We ran r2SCAN+rVV10 on the Sr-Hg-Sn compound SrHgSn (space group No. 186) and found that its unit-cell volume (Z = 2) is 171.1 Å³. We ran MACE-MPA-0 (machine-learned potential) on InGa2Al3N6 (space group P31m) and found that its unit-cell volume is 141.8 Å³ and its number of atoms in the cell is 12. When Sn2PbTeO4Br2 (space group No. 38) is calculated with PBEsol, the unit-cell volume (Z = 2) is 383.3 Å³. When NaCl-type AmS is calculated with r2SCAN, the unit-cell volume is 193.9 Å³, the number of formula units Z is 4 and the volume per atom is 24.24 Å³.